## PdPtTa2 in Amm2
MACE-MPA-0 (machine-learned potential) results
frequency of the lowest Γ-point optical mode (negative values denote imaginary frequencies): 59.32 1/cm

## Nb2SiC in P63/mmc
PBEsol results
frequency of the lowest Γ-point optical mode (negative values denote imaginary frequencies): 111.7 1/cm
ρph(300 K) in the ab plane: 19.81 μΩ cm
ρph(300 K) along c: 12.92 μΩ cm
electron-phonon interaction constant lambda: 0.368
electron mean free path at 300 K: 9.058 nm